Simulation summary

Task: estimate the PET-OMat-S (machine-learned potential) result for MoCoNi₂ (P4/mmm, #123).
Answer: unit cell volume (4 atoms) 47.03 Å³ and volume per atom 11.76 Å³

Task: estimate the PBEsol result for KAu₃Sn₃ (Pmmn, #59).
Answer: volume of the conventional unit cell (14 atoms) 332.6 Å³